Calculated properties

RbNb3O8 (space group P21/m) by HSE06 hybrid DFT => calculated smallest direct gap 4.88 eV, calculated electronic band gap Eg with SOC included 4.86 eV, ρ 3.95 g/cc, energy above the convex hull of competing phases 58 meV/atom
cubic francium thallium scandium bromide Fr2TlScBr6 (space group No. 225) by HSE06 hybrid DFT => calculated smallest direct gap 3.96 eV, calculated electronic band gap Eg with SOC included 3.83 eV, calculated spin-orbit-corrected direct band-gap energy 3.83 eV
monoclinic strontium uranium phosphide Sr2UP3 (space group No. 12) by HSE06 hybrid DFT => calculated smallest direct gap 1.58 eV
orthorhombic PBr5 (space group No. 57) by r2SCAN+rVV10 => calculated smallest direct gap 2.27 eV
A-site-ordered perovskite NdCu3Fe4O12 by r2SCAN+U (remark: 4f levels left out) => calculated smallest direct gap 1.02 eV
monoclinic Li3ScTiV3Co5Ge5 (space group No. 8) by HSE06 hybrid DFT => calculated smallest direct gap 1.63 eV
rhombohedral gadolinium ruthenium iodide Gd7RuI12 (space group No. 148) by HSE06 hybrid DFT => calculated smallest direct gap 0.54 eV
CuNiGe2O6 (space group C2/c) by HSE06 hybrid DFT => calculated smallest direct gap 3.59 eV
barite-type BaSeO4 by HSE06 hybrid DFT => calculated smallest direct gap 6.20 eV
C6H2Br2ClF (space group P21/c) by HSE06 hybrid DFT => calculated smallest direct gap 4.82 eV, calculated electronic band gap Eg with SOC included 4.67 eV
BaPtF6 (space group R-3m) by r2SCAN meta-GGA => calculated smallest direct gap 3.16 eV, calculated electronic band gap Eg with SOC included 2.86 eV
orthorhombic rubidium dysprosium chloride RbDy2Cl7 (space group No. 62) by HSE06 hybrid DFT (remark: 4f levels left out) => calculated smallest direct gap 5.83 eV
cubic rubidium sodium lutetium bromide Rb2NaLuBr6 (space group No. 225) by HSE06 hybrid DFT => calculated smallest direct gap 5.41 eV, calculated electronic band gap Eg with SOC included 5.31 eV
tetragonal magnesium hafnium nitride MgHfN2 (space group No. 141) by r2SCANh => calculated smallest direct gap 1.81 eV, ρ 8.62 g/cc, energy above the convex hull of competing phases -169 meV/atom
monoclinic Mn2P4O13 (space group No. 15) by r2SCAN+U+rVV10 => calculated smallest direct gap 2.15 eV
hexagonal cesium potassium silver phosphide CsK4AgP2 (space group No. 194) by HSE06 hybrid DFT => calculated smallest direct gap 1.29 eV, calculated electronic band gap Eg with SOC included 1.25 eV
monoclinic lithium indium protactinium selenide LiIn2PaSe4 (space group No. 10) by HSE06 hybrid DFT => calculated smallest direct gap 1.42 eV, calculated electronic band gap Eg with SOC included 0.82 eV, calculated spin-orbit-corrected direct band-gap energy 1.18 eV
La3Sc5O12 (space group Ia-3d) by HSE06 hybrid DFT => calculated smallest direct gap 5.22 eV, calculated electronic band gap Eg with SOC included 5.22 eV
tetragonal NaCaOF (space group No. 123) by HSE06 hybrid DFT => calculated smallest direct gap 5.16 eV, calculated electronic band gap Eg with SOC included 5.15 eV
trigonal barium iron rhodium oxide Ba3Fe2RhO9 (space group No. 164) by HSE06 hybrid DFT => calculated smallest direct gap 1.17 eV
orthorhombic cesium uranium telluride Cs2U2Te5 (space group No. 64) by HSE06 hybrid DFT => calculated smallest direct gap 0.62 eV
monoclinic sodium silver rhenium oxide NaAgRe2O8 (space group No. 12) by r2SCAN+rVV10 => calculated smallest direct gap 2.85 eV, calculated electronic band gap Eg with SOC included 2.73 eV
C12H10N2O5Pb (space group Cc) by HSE06 hybrid DFT => calculated smallest direct gap 4.16 eV, calculated electronic band gap Eg with SOC included 4.11 eV, calculated spin-orbit-corrected direct band-gap energy 4.12 eV
monoclinic C18H16FNO2 (space group No. 4) by HSE06 hybrid DFT => calculated smallest direct gap 3.86 eV, calculated electronic band gap Eg with SOC included 3.86 eV
triclinic Mg16Ge10Si6AsN31 (space group No. 1) by HSE06 hybrid DFT => calculated smallest direct gap 3.62 eV, calculated electronic band gap Eg with SOC included 3.61 eV
monoclinic rubidium thallium cerium chloride Rb2TlCeCl6 (space group No. 14) by HSE06 hybrid DFT => calculated smallest direct gap 4.78 eV
monoclinic lithium cerium oxide LiCeO2 (space group No. 14) by HSE06 hybrid DFT => calculated smallest direct gap 2.91 eV
Cs2NaPuCl6 (space group I4/m) by HSE06 hybrid DFT => calculated smallest direct gap 3.76 eV
monoclinic strontium chromium oxide Sr2CrO5 (space group No. 12) by HSE06 hybrid DFT => calculated smallest direct gap 2.14 eV, calculated electronic band gap Eg with SOC included 2.13 eV
orthorhombic Cs2TlSb3As4 (space group No. 19) by HSE06 hybrid DFT => calculated smallest direct gap 1.17 eV
Ag3Br2F (space group Cmc21) by HSE06 hybrid DFT => calculated smallest direct gap 2.03 eV, calculated electronic band gap Eg with SOC included 1.61 eV
monoclinic FrLiCO3 (space group No. 14) by r2SCAN meta-GGA => calculated smallest direct gap 4.74 eV, calculated electronic band gap Eg with SOC included 4.75 eV, calculated spin-orbit-corrected direct band-gap energy 4.75 eV